DFT results

At the r2SCAN level, CeAuAl [#62] shows a volume of the conventional unit cell (12 atoms) of 269.0 Å³.
According to PBEsol, Nb2Ru3 [#139] has a unit cell volume of 153.2 Å³ and a number of atoms in the cell of 10.
According to r2SCAN, Heusler TiFe2Sn [#225] has a unit cell volume of 214.9 Å³, a number of atoms in the cell of 16 and a volume per atom of 13.43 Å³.
At the PBEsol level, ZrZn3 [#139] shows a cell volume V (16 atoms) of 255.0 Å³ and a volume per atom of 15.94 Å³.
According to PBE, TaWMoP3 [R3] has a volume of the unit cell (hexagonal axes) of 270.4 Å³ and a number of atoms in the cell of 18.
According to r2SCAN+rVV10, orthorhombic MgGeN2 [Pna21] has a conventional cell volume of 187.0 Å³ and a number of formula units Z of 4.
According to r2SCAN+rVV10, α-GaGeTe has a cell volume (hexagonal axes) of 498.1 Å³ and a number of atoms in the cell of 18.
According to HSE06, Lu3InGaN5 [#44] has a unit-cell volume (Z = 2) of 249.9 Å³ and a volume per atom of 12.49 Å³.
According to r2SCAN, TaNiSi [#216] has a cell volume (Z = 4) of 178.4 Å³.
At the PBEsol level, L12 Fe3Ga shows a cell volume V (4 atoms) of 47.35 Å³.
At the HSE12s+SOC level, Ni2ScGe2 [#139] shows a volume of the conventional unit cell (10 atoms) of 148.0 Å³.
At the PBE level, VTi3Si4 [#47] shows a cell volume (Z = 1) of 113.8 Å³.
At the r2SCAN level, Hf2TiS3 [#190] shows a unit cell volume of 197.6 Å³ and a number of formula units Z of 2.
At the PBE0 level, Bi3O4Cl [C2/c] shows a volume of the unit cell (32 atoms) of 617.9 Å³.
According to MACE-MPA-0 (machine-learned potential), TiPdZn2 [#123] has a conventional cell volume (Z = 1) of 60.41 Å³.
According to HSE06, Li2ZrN2 [#164] has a unit cell volume of 50.00 Å³ and a number of atoms in the cell of 5.
According to PBE+D3, chalcopyrite ZnSnSb2 has a unit cell volume (16 atoms) of 500.5 Å³.
At the TM level, HfZr3O [#221] shows a volume of the conventional unit cell (Z = 1) of 92.35 Å³.
At the MACE-MPA-0 (machine-learned potential) level, HfNi2Te3 [#12] shows a volume of the unit cell of 559.5 Å³ and a number of formula units Z of 4.
According to r2SCAN, orthorhombic ZnSnN2 [Pna21] has a unit cell volume (16 atoms) of 215.5 Å³.
According to r2SCAN, TaNb2Pd2 [#139] has a cell volume V of 167.7 Å³ and a number of formula units Z of 2.
According to r2SCAN, MnNi3 [#12] has a unit-cell volume of 90.56 Å³ and a number of formula units Z of 2.
According to PBEsol, Gd2O2Se [P-3m1] has a unit-cell volume (5 atoms) of 87.68 Å³.
According to HSE06, Lu2UTiO8 [C2] has a unit cell volume (24 atoms) of 293.0 Å³.
According to PET-OMat-S (machine-learned potential), CsGeI2Br [Pmmm] has a unit-cell volume of 203.8 Å³ and a number of formula units Z of 1.
At the r2SCAN level, TiLi2 [#191] shows a unit cell volume (3 atoms) of 50.81 Å³.
At the r2SCAN+rVV10 level, Bi2CF2 [#164] shows a cell volume V (Z = 1) of 83.25 Å³ and a volume per atom of 16.65 Å³.
At the r2SCAN level, Na2UO4 [Pbam] shows a conventional cell volume (14 atoms) of 193.5 Å³.
According to r2SCAN, DyMg2Rh3 [#164] has a unit cell volume of 98.10 Å³, a number of formula units Z of 1 and a volume per atom of 16.35 Å³.
At the PET-OMat-S (machine-learned potential) level, MoAs [#194] shows a volume of the conventional unit cell (Z = 2) of 65.17 Å³.
According to PBEsol, HgZnSSe [#156] has a unit cell volume of 287.0 Å³ and a number of atoms in the cell of 12.
At the r2SCAN level, SnMoSe4 [#109] shows a unit cell volume of 609.8 Å³ and a number of atoms in the cell of 24.